* Fe3CrV4O16 (C2): HSE06, on the structure from r²SCAN+U, of the electrons alone, at long wavelengths birefringence magnitude 0.037, index of refraction 2.190